Simulation summary

According to r²SCAN, Sc2Cu2Sn [Cmmm, orthorhombic] has a field gradient Vzz (Sc) of -0.98 ×10²¹ V/m², a field gradient's asymmetry (Sc) of 0.44, a quadrupole coupling size (Sc) of 5.23 MHz, a highest NQR line (Sc) of 1.10 MHz, a field gradient Vzz (Cu) of 6.32 ×10²¹ V/m² and a field gradient's asymmetry (Cu) of 0.82.
According to r²SCAN+U and HSE06, CeZrF7 [P2_1, monoclinic] has an elastic constant (C44) of 18.1 GPa, an elastic constant (C55) of 18.3 GPa, an elastic constant (C66) of 64.8 GPa, an elastic constant (C15) of 5.1 GPa, an elastic constant (C25) of 8.3 GPa and an elastic constant (C35) of -7.3 GPa.
At the HSE level, a (10-10) film of Mg2Ir3Sb (about 8 Å thick (on the ordered crystal's own axes)) shows a computed band gap of 0.00 eV.
At the r²SCAN level, Ba2Au4Zn3Al [P-4m2, tetragonal] shows a mean Bader charge (Ba) of 1.32 e, a mean Bader charge (Au) of -1.22 e, a mean Bader charge (Zn) of 0.30 e and a mean Bader charge (Al) of 1.35 e.
According to r²SCAN+rVV10, the (010) BaIrP surface [Cmce, orthorhombic] (7.7 Å thick) has a work function of 4.00 eV.
According to r²SCAN, Ni2GaSe2S [Cc, monoclinic] (for T = 300 K) has a lattice thermal conductivity within one 100 nm grain (a) of 3.4 W/(m K), a lattice thermal conductivity within one 100 nm grain (b) of 2.7 W/(m K) and a lattice thermal conductivity within one 100 nm grain (c) of 3.1 W/(m K).
According to PBE0, K2Si4O9 [P6_3/m, hexagonal] has a computed band gap of 7.35 eV.
According to r²SCAN+U, NiSeO2 [P1] has a nearest neighbours (Se–O) of 1.67 Å and a nearest neighbours (Ni–O) of 1.94 Å.
According to r²SCAN, ZrNbGe [Pnma, orthorhombic] has a field gradient Vzz (Zr) of 1.65 ×10²¹ V/m², a field gradient's asymmetry (Zr) of 0.22, a quadrupole coupling size (Zr) of 7.01 MHz, a highest NQR line (Zr) of 2.08 MHz, a field gradient Vzz (Nb) of -2.08 ×10²¹ V/m² and a field gradient's asymmetry (Nb) of 0.12.
According to PBE0, HfSnS2Se2 [P-3m1, trigonal] ((0001) biaxial strain, ε = -1%) has a computed smallest direct gap of 2.329 eV.
According to r²SCAN, Nb2CAs MAX phase [P6_3/mmc, hexagonal] has a field gradient Vzz (Nb) of 1.39 ×10²¹ V/m², a field gradient's asymmetry (Nb) of 0.00, a quadrupole coupling size (Nb) of 10.8 MHz, a highest NQR line (Nb) of 1.79 MHz, a field gradient Vzz (C) of 0.26 ×10²¹ V/m² and a field gradient's asymmetry (C) of 0.00.
At the r²SCAN level, SrTh(PO4)2 [C2, monoclinic] shows an energy above hull of 0.0 meV/atom, a cohesive energy of 6.29 eV/atom, a density of 5.12 g/cm³ and a formation energy with spin-orbit coupling of -3.187 eV/atom.